First-principles data

With r2SCAN, we obtain for intermetallic CeRuAl (Pnma) a σ_abs/V for a small spherical nanoparticle in water at λ = 400–700 nm of 9.3 μm²/μm³ and a σ_abs/V for a small spherical nanoparticle in water at λ = 700–1350 nm of 3.4 μm²/μm³.

With r2SCAN, we obtain for RuNO2F6 (Cmmm) (at 6 GPa) a net magnetization of 0.3 Bohr magnetons per atom.

With r2SCAN, we obtain for the (100) surface of lanthanum nickel oxide (La9Ni5O19) (Fmm2) a surface formation energy of 0.9 J/m^2.

With r2SCAN+rVV10, we obtain for MoY2Te3O12 (Pnma) a conduction-band effective mass of 2.20 m_e.

Calculations on chalcopyrite copper gallium sulfide (I-42d) with PBE0-1/3 yield a computed energy band gap of 3.6 eV. Experiment gives it a band gap of 2.53 eV (chalcopyrite, 298 K, direct).

With r2SCAN+rVV10 shifted to the HSE06 gap, we obtain for sodium thallium rhodium chloride (NaTl2RhCl6) (Fm-3m) a refractive index n (λ → ∞) of 2.02, an optical permittivity ε_opt of 4.07, a refractive index at 589 nm of 2.08, an Abbe number (νd) of 22, a direct absorption edge (α = 1 μm⁻¹) of 3.18 eV and a computed absorption edge offset above Eg of 0.27 eV.

Calculations on CaAg2SiS3Se (P1) with PET-OMAD-S (machine-learned potential) yield a shear modulus (VRH average) of 16.17 GPa, a Young's modulus E in the Hill approximation of 43.40 GPa, a Poisson's ratio (Voigt–Reuss–Hill average) of 0.342, a longitudinal sound velocity vl (polycrystalline) of 3.871 km/s, a transverse sound velocity vt of the polycrystalline aggregate of 1.895 km/s and a Debye temperature derived from elastic moduli of 229.1 K.

Calculations on a vacancy on the Sb sublattice in barium magnesium bismuth antimonide (Ba2MgBiSb) (Cmc2_1) with r2SCAN+rVV10 with HSE06 band edges (remark: further charges may be stable) yield an unpaired-electron count n_unp at a net charge of +2 of 1 and an unpaired-electron count n_unp at a net charge of +1 of 0.00.

Calculations on calcium nickel phosphide (Ca2Ni6P5) (I4/mmm) with r2SCAN yield a temperature coefficient of resistance (TCR) at room temperature of 0.38 % per K, a resistivity ρ at T = 77 K of 3.3 uOhm cm, a 8 nm wire resistivity at room temperature along the best of three axes of 32 uOhm cm, a current-weighted MFP at room temperature of 5.6 nm, a Drude lifetime τD at room temperature of 12 fs and a Wiedemann–Franz electronic thermal conductivity at room temperature of 30 W/m·K.

With r2SCAN, we obtain for rubidium thorium rhenium nitride (RbThReN4) (P2_1/m) a Th quadrupolar coupling magnitude of 2328 MHz, a highest nuclear quadrupole resonance frequency of thorium of 641 MHz, an electric field gradient Vzz at Re of -30.7 ×10²¹ V/m², a η of the EFG at Re of 0.39, a Re quadrupolar coupling magnitude of 1441 MHz and a highest nuclear quadrupole resonance frequency of rhenium of 420 MHz.

Calculations on intermetallic Ti3TaIn2 (P4/mmm) with MACE-MPA-0 (machine-learned potential) yield a volume of 19 A^3/atom.

Calculations on a vacancy on the H sublattice in strontium magnesium hydride (Sr2MgH6) (P-3m1) with r2SCAN with HSE06 band edges yield an unpaired-electron count n_unp at a net charge of +1 of 0.00, an unpaired-electron count n_unp at a net charge of 0 of 1 and an unpaired-electron count n_unp at a net charge of -1 of 0.00.